Simulation summary

1. rhombohedral RaNa4Sb2 (R-3m): r²SCAN+rVV10 E(VB) − E(VB−1) 0.00 eV
2. triclinic C22H20Br2N4O6S2 (P-1): r²SCAN+rVV10 E(VB) − E(VB−1) 0.49 eV
3. trigonal InRbSiO4 (P31c): r²SCAN E(VB) − E(VB−1) 0.00 eV
4. C2H12N6O6S2Zn (Fdd2): r²SCAN+rVV10 E(VB) − E(VB−1) 0.00 eV
5. triclinic SnBSe3 (P1): r²SCAN+rVV10 E(VB) − E(VB−1) 0.37 eV
6. Cs5BrCl4 (I4/m): r²SCAN+rVV10 E(VB) − E(VB−1) 0.09 eV
7. monoclinic CaTl2Br8 (C2/m): r²SCAN+rVV10 E(VB) − E(VB−1) 0.01 eV
8. monoclinic TaBiBa2O6 (C2/m): r²SCAN E(VB) − E(VB−1) 1.44 eV
9. hexagonal BiRbCs2 (P6_3/mmc): r²SCAN+rVV10 E(VB) − E(VB−1) 0.06 eV
10. tetragonal CuBi2AgO2Se2 (P-4m2): r²SCAN E(VB) − E(VB−1) 0.41 eV
11. orthorhombic AgK2P (Cmcm): r²SCAN+rVV10 E(VB) − E(VB−1) 0.24 eV
12. tetragonal CH3NdO7S (P4_3): r²SCAN+rVV10 E(VB) − E(VB−1) 0.06 eV
13. monoclinic C7H6ClNO (P2_1/c): r²SCAN+rVV10 E(VB) − E(VB−1) 0.00 eV
14. monoclinic YLaCs2Se4 (P2/m): r²SCAN+rVV10 E(VB) − E(VB−1) 0.00 eV
15. monoclinic ZnCsPS4 (P2_1/m): r²SCAN+rVV10 E(VB) − E(VB−1) 0.39 eV
16. trigonal InHoPbBr6 (P-31c): r²SCAN+rVV10 E(VB) − E(VB−1) 0.00 eV
17. orthorhombic TaBa2O3N (Immm): r²SCAN E(VB) − E(VB−1) 0.67 eV
18. cubic distrontium germanide (Sr2Ge) (Fm-3m): r²SCAN E(VB) − E(VB−1) 0.00 eV
19. monoclinic C6H4ClN3O4 (P2_1): r²SCAN+rVV10 E(VB) − E(VB−1) 0.00 eV
20. monoclinic AgNa5Br6 (C2/m): r²SCAN+rVV10 E(VB) − E(VB−1) 0.04 eV
21. monoclinic ordered Ga0.25Al0.75N (Cm): r²SCAN E(VB) − E(VB−1) 0.00 eV